Simulation summary

amorphous germanium silicon lanthanum oxide (Ge$_{0.52}$Si$_{0.25}$La$_{0.23}$O$_{1.885}$); DFT (r2SCAN) (remark: a learned potential made the glass); static relative permittivity: 9.774
amorphous Sb-Te-Se (31 at.% Te and 28 at.% Se, balance Sb); DFT (r2SCAN) (remark: a learned potential made the glass); static relative permittivity: 43.773
amorphous Ti48La32Nb20 oxide; DFT (r2SCAN) (remark: a learned potential made the glass); static relative permittivity: 24.719
amorphous hafnium aluminum silicon oxide (Hf$_{0.41}$Al$_{0.34}$Si$_{0.25}$O$_{1.83}$); DFT (r2SCAN) (remark: a learned potential made the glass); static relative permittivity: 11.747
amorphous Se-S-Ge (34 at.% S and 12 at.% Ge, balance Se); DFT (r2SCAN) (remark: a learned potential made the glass); static relative permittivity: 6.781
amorphous Si$_{31.3}$Ca$_{6.4}$Al$_{5.1}$O$_{17.7}$N$_{39.4}$; DFT (r2SCAN) (remark: a learned potential made the glass); static relative permittivity: 8.833
amorphous boron magnesium calcium oxide (B$_{0.55}$Mg$_{0.29}$Ca$_{0.16}$O$_{1.275}$); DFT (r2SCAN) (remark: a learned potential made the glass); static relative permittivity: 7.635
amorphous Ta52Ti48 oxide; DFT (r2SCAN) (remark: a learned potential made the glass); static relative permittivity: 22.6
amorphous aluminum boron calcium oxide (Al$_{0.68}$B$_{0.17}$Ca$_{0.15}$O$_{1.425}$); DFT (r2SCAN) (remark: a learned potential made the glass); static relative permittivity: 8.139
amorphous Si$_{24.4}$Ca$_{16.3}$O$_{48.1}$N$_{11.3}$; DFT (r2SCAN) (remark: a learned potential made the glass); static relative permittivity: 8.832
amorphous ITZO (Zn:Sn:In = 42:32:26); DFT (r2SCAN) (remark: a learned potential made the glass); static relative permittivity: 15.021
amorphous indium tin magnesium tungsten oxide (In$_{0.3}$Sn$_{0.26}$Mg$_{0.24}$W$_{0.2}$O$_{1.81}$); DFT (r2SCAN) (remark: a learned potential made the glass); static relative permittivity: 15.0
amorphous tantalum titanium niobium oxide (Ta$_{0.56}$Ti$_{0.37}$Nb$_{0.07}$O$_{2.315}$); DFT (r2SCAN) (remark: a learned potential made the glass); static relative permittivity: 22.419
amorphous Si55Al45 oxynitride with 46% N; DFT (r2SCAN) (remark: a learned potential made the glass); static relative permittivity: 7.506
amorphous S-Ge (47 at.% Ge, balance S); DFT (r2SCAN) (remark: a learned potential made the glass); static relative permittivity: 17.389
amorphous Si$_{29.3}$Ca$_{14.4}$O$_{23.1}$N$_{33.2}$; DFT (r2SCAN) (remark: a learned potential made the glass); static relative permittivity: 9.902
amorphous indium magnesium gallium oxide (In$_{0.62}$Mg$_{0.29}$Ga$_{0.09}$O$_{1.355}$); DFT (r2SCAN) (remark: a learned potential made the glass); static relative permittivity: 13.3